Computed values

Crystal & System & Theory & E(0/-) - E$_{VBM}$ [eV] \\
\hline
cubic In$_{2}$O$_{3}$ & (Mg$_\text{In}$–Al$_\text{In}$) defect complex & DFT-r2SCAN & 0.39 \\